First-principles data

At the r2SCAN+rVV10 level, Sb7Te in #160 shows a unit cell volume (hexagonal axes) of 731.0 Å³ and a number of formula units Z of 3.

At the DFT (PBEsol) level, AlGa2InP4 in #121 shows a volume of the conventional unit cell (16 atoms) of 342.5 Å³.